Computed values

NaCu₃Mg₂Ru₂O₁₂ (space group Pn3̄), transition: Néel | HSE06 fit to orders | Weiss temperature θ from exchange constants fitted to HSE06 spin-configuration energies -185 K
Li₃Ni₅O₁₀ (space group P1), transition: Néel | HSE06 fit to orders | Weiss temperature θ from exchange constants fitted to HSE06 spin-configuration energies -8 K